orthorhombic GeH3F in Cmc21 by r²SCAN+rVV10 => magnetic moment per formula unit 0.00 μB
hexagonal CsAlF4 in P-62m by DFT (r2SCAN) => net magnetic moment per formula unit 0.00 μB
tetragonal ZnBe2N2 in P-4m2 by hybrid DFT (HSE06) => net magnetic moment 0.00 μB per formula unit
tetragonal Ba2YO4 in I4/mmm by DFT (r2SCAN) => total spin moment 1.00 μB/formula unit
orthorhombic MgGaSbSe in Pmn21 by DFT (PBE) => total magnetic moment 0.00 μB per formula unit
orthorhombic YMnAl2 in Cmcm by optB86b-vdW => net magnetic moment per formula unit 2.73 μB
cubic RhCo7 in Fm-3m by DFT (PBEsol) => net moment 12.34 μB per formula unit
ε-Ag2V4O11 in C2/m by PBE+U => total magnetic moment 0.00 μB/formula unit